Task: estimate the HSE06 result for TiS3 [Cmcm].
Answer: theoretical monolayer bandgap E_g 1.12 eV

Q: What does r2SCAN give for GaIr2Mn2Ti2Si [P-4m2]?
A: The Ir–Si nearest-neighbor distance is 2.55 angstrom, the Ti–Ir nearest-neighbor distance is 2.55 angstrom, the Ti–Mn nearest-neighbor distance is 2.56 angstrom and the Mn–Ga nearest-neighbor distance is 2.59 angstrom.

Q: What does HSE06 give for TiNdLiO4 [P4/nmm]?
A: The high-frequency dielectric constant ε_∞ is 4.19, the index of refraction is 2.05, the Δn is 0.042, the normal-incidence reflectance below the band gap is 0.118 and the electronic dipole polarizability is 10.3 Å³ per formula unit.

Q: What does r2SCAN give for Rh5Ir [C2/m]?
A: The single-crystal elastic constant C11 is 525 GPa, the single-crystal elastic constant C12 is 210 GPa, the single-crystal elastic constant C13 is 160 GPa, the single-crystal elastic constant C22 is 480 GPa, the single-crystal elastic constant C23 is 209 GPa and the single-crystal elastic constant C33 is 528 GPa.

Task: estimate the GAM result for Pt2PdPbO6 [Cmmm].
Answer: DOS within ~0.2 eV of E_F 0.478 states/eV per atom, arithmetic mean of the Voigt and Reuss shear moduli 52.87 GPa, VRH Young's modulus 141.6 GPa, Poisson's ratio from the Hill-averaged bulk and shear moduli 0.339, polycrystalline longitudinal sound velocity 4.646 km/s and isotropic aggregate V_S 2.294 km/s

Task: estimate the r²SCAN+U result for Cr8FeMg3O16 [P1].
Answer: ΔE to next VB (same spin) 0.75 eV

Q: What does r²SCAN+rVV10 give for trigonal IrTe2?
A: The asymmetry parameter of the electric field gradient at Te is 0.00.

Task: estimate the PBEsol result for Co7Ni2 [Immm] (+1% (100) biaxial strain).
Answer: DOS within ~0.2 eV of E_F 1.080 states/eV per atom, spin polarization around the Fermi energy -71.79 %, largest on-site spin moment 1.710 Bohr magnetons, E_strain 3.055 meV per atom and average in-plane stress (σ_xx + σ_yy)/2 (tensile > 0) 4.651 GPa

Q: What does r2SCAN give for K2CN2 [C2/m]?
A: The C–N nearest-neighbor distance is 1.24 angstrom and the K–N nearest-neighbor distance is 2.78 angstrom.

Task: estimate the evGW0 result for Ta2BaO6 [P-31m].
Answer: theoretical band-gap energy 7.0 eV
Measurements on Ta2BaO6 (orthorhombic) find a band gap of 4.1 eV.

Q: What does PBEsol give for BeNaKGeCl6 [R3] ((0001) plane strained biaxially by +2%, remaining dimensions unchanged)?
A: The theoretical band-gap energy is 4.0 eV.

Task: estimate the DD-RSH-CAM result for a H interstitial in InSbS3 [Pnma].
Answer: ε(+/-) − E_v 2.00 eV and E_c − ε(+/-) 0.24 eV

Q: What does r²SCAN+U+rVV10 give for PtMnI6 [P-31m]?
A: The largest sphere-integrated spin magnetic moment is 4.57 Bohr magnetons.

Task: estimate the r²SCAN+rVV10 result for AgBa2P [R3m].
Answer: Ba–P nearest-neighbor distance 3.16 angstrom and Ba–Ag nearest-neighbor distance 3.52 angstrom

Q: What does Boltzmann equation in r²SCAN give for corundum-type Ta2Mg4O9 [P-3c1]?
A: The Wigner coherence term as a fraction of the total lattice thermal conductivity at 300 K (r2SCAN, Boltzmann transport) is 6.66 %, the highest-to-lowest directional ratio of lattice thermal conductivity κ_l at 300 K obtained by solving the BTE with r2SCAN force constants is 1.13, the lowest directional κ_L at 300 K (r2SCAN, phonon BTE) is 7.55 W/m·K, the r2SCAN BTE mode-averaged phonon linewidth normalized by frequency at 300 K is 1.62 % and the κ_l,avg (300 K, phonon BTE, r2SCAN) is 7.87 W/m·K.

Task: estimate the PBEsol result for Nb at the Te position (site 1 of 2) in a sheet of Te2As2S (1/12 substitution).
Answer: lattice parameter a 5.896 angstrom, b 6.908 angstrom, thickness between the outermost atoms 5.729 angstrom, average distance from the dopant site to its 2 nearest neighbors 2.339 angstrom and relative change in area per atom 4.748 %